Simulation summary

Zr-Zn compound Zr2Zn (#139) by OFR2 => unit cell volume (Z = 2) 119.6 Å³
chalcopyrite MgGeP2 by GAM => unit cell volume 355.6 Å³, number of atoms in the cell 16, volume per atom 22.22 Å³
Ti-Cr-Mn compound Ti3CrMn4 (#123) by DFT-PBEsol => unit cell volume 97.48 Å³, number of atoms in the cell 8
NbS (P-6m2) by DFT-HSE06 => unit-cell volume 30.51 Å³, number of formula units Z 1, volume per atom 15.25 Å³
Sc-Zn-Sn compound ScZnSn (#63) by PET-MAD-S 1.6 (machine-learned potential) => volume of the unit cell (12 atoms) 235.9 Å³
SrPS4 (#2) by WC => unit cell volume 292.3 Å³, number of formula units Z 2
cesium zinc manganese fluoride (Cs2ZnMnF6) (#123) by DFT-r2SCAN => conventional cell volume 155.9 Å³, number of atoms in the cell 10
K2HfCl4Br2 (#87) by TM => cell volume V 506.0 Å³, number of atoms in the cell 18
strontium ruthenium oxide (Sr2RuO4) (#69) by PET-OMat-S (machine-learned potential) => volume of the conventional unit cell (Z = 4) 391.8 Å³, volume per atom 13.99 Å³
Mo-Rh-Ga compound MoRh2Ga (#139) by DFT-PBEsol => cell volume V (8 atoms) 112.0 Å³
LiAgHgSiSe3Te (#1) by HISS+SOC => unit cell volume (Z = 1) 207.5 Å³, volume per atom 25.94 Å³
Co(SO4)2 (#12) by r²SCAN+U+rVV10 => cell volume V (Z = 2) 267.5 Å³
monoclinic double perovskite Sr2MnTeO6 by DFT-r2SCAN => unit-cell volume 259.0 Å³, number of atoms in the cell 20, volume per atom 12.95 Å³
GaCrF6 (R32) by r²SCAN+U => cell volume (hexagonal axes) 555.8 Å³, number of atoms in the cell 48
Hf-Pd-Ni-Al compound HfPdNiAl (#187) by DFT (LDA) => unit-cell volume 119.5 Å³, number of atoms in the cell 8
Na-Ga-Al-Sn compound Na2GaAlSn4 (#4) by DFT-r2SCAN => unit cell volume (16 atoms) 434.4 Å³, volume per atom 27.15 Å³
Mg-Sc-Cu compound MgScCu4 (#216) by r²SCAN+D3(BJ)-ATM+SOC => conventional cell volume 338.5 Å³, number of formula units Z 4, volume per atom 14.10 Å³
InGaTe2 (R-3m) by DFT (LDA) => unit cell volume (hexagonal axes) 313.7 Å³, number of atoms in the cell 12
scandium yttrium nitride (Sc5YN6) (#10) by DFT (LDA) => conventional cell volume 136.6 Å³, number of atoms in the cell 12, volume per atom 11.38 Å³
potassium silver chloride (K4AgCl5) (#166) by r²SCAN+D3(BJ)-ATM => unit cell volume (hexagonal axes, Z = 3) 842.2 Å³, volume per atom 28.07 Å³
LaTaAs2 (R-3m) by rev-vdW-DF2 => cell volume (hexagonal axes) 272.8 Å³, number of formula units Z 3
PdGeBi (C2/m) by MACE-MPA-0 (machine-learned potential) => volume of the conventional unit cell (12 atoms) 275.9 Å³
Ti3CTe (#63) by DFT-r2SCAN => conventional cell volume (20 atoms) 307.0 Å³
aluminum antimonide (AlSb) (#123) by LAK => volume of the unit cell (Z = 3) 150.7 Å³
indium gallium phosphide (InGaP2) (#8) by GFN1-xTB (tight binding) => unit cell volume 578.5 Å³, number of atoms in the cell 24
B3 AlP by rev-vdW-DF2 => unit cell volume (8 atoms) 165.7 Å³
Ca2ZnSbAs (P21/m) by r²SCAN+rVV10 => unit cell volume 272.2 Å³, number of formula units Z 2
barium palladium telluride (BaPdTe) (#194) by DFT-PBE => unit-cell volume 178.7 Å³, number of atoms in the cell 6, volume per atom 29.79 Å³
magnesium nickel sulfide (MgNi4S6) (#148) by DFT-PBEsol => conventional cell volume (hexagonal axes, 33 atoms) 468.6 Å³, volume per atom 14.20 Å³
rubidium nickel rhodium fluoride (Rb2NiRhF6) (#139) by r²SCAN+U => unit cell volume (20 atoms) 289.2 Å³
half-Heusler FeTiTe by DFT-r2SCAN => cell volume V (Z = 4) 199.6 Å³, volume per atom 16.63 Å³
Au-Cu-Ag-In compound AuCu4Ag2In2 (#12) by DFT (LDA) => conventional cell volume (18 atoms) 268.1 Å³